HfNp3Rb2O12 (space group R-3m, No. 166) / r²SCAN+U / unit cell volume (hexagonal axes, Z = 3) 974.7 Å³
InGe2Sb (space group I-42d, No. 122) / SevenNet-l3i5 (machine-learned potential) / unit cell volume 472.1 Å³ / number of atoms in the cell 16
Ba4OCl6 (space group P63mc, No. 186) / HSE06 / unit cell volume 664.4 Å³ / number of formula units Z 2 / volume per atom 30.20 Å³
Ir4Si3 (space group R-3m) / r2SCAN / unit cell volume (hexagonal axes) 291.9 Å³ / number of formula units Z 3
HfTiTe4 (space group P-1) / r²SCAN+D3(BJ) / unit cell volume 694.7 Å³ / number of formula units Z 4
ScBaLiSb2 (space group I-4m2, No. 119) / PBEsol / unit cell volume 286.9 Å³ / number of formula units Z 2 / volume per atom 28.69 Å³
YKSe2 (space group P-3m1, No. 164) / PBEsol / unit cell volume 114.1 Å³ / number of formula units Z 1
Tl4I3Cl (space group Cm, No. 8) / rVV10 / unit cell volume 602.9 Å³ / number of formula units Z 2 / volume per atom 37.68 Å³
CdZn2Se3 (space group P3m1) / vdW-DF-cx / unit cell volume 150.2 Å³ / number of atoms in the cell 6 / volume per atom 25.03 Å³
Zn2TlKF6 (space group Fm-3m, No. 225) / r2SCAN / unit cell volume (40 atoms) 545.6 Å³ / volume per atom 13.64 Å³
CaGa2P2 (space group P63/mmc) / r2SCAN / unit cell volume (10 atoms) 209.3 Å³
PbZnCs2 (space group Cmcm, No. 63) / r2SCAN / unit cell volume 725.3 Å³ / number of atoms in the cell 16 / volume per atom 45.33 Å³
Rb2TeBr3Cl3 (space group Cm, No. 8) / r2SCAN / unit cell volume (18 atoms) 600.5 Å³
GeSi2N4 (space group I-42d, No. 122) / PET-MAD-S 1.6 (machine-learned potential) / unit cell volume (28 atoms) 281.8 Å³
SrYAl4 (space group I-4m2) / r2SCAN / unit cell volume (12 atoms) 298.2 Å³
CrCs2S2 (space group Ibam, No. 72) / r²SCAN+rVV10 / unit cell volume 635.6 Å³ / number of atoms in the cell 20 / volume per atom 31.78 Å³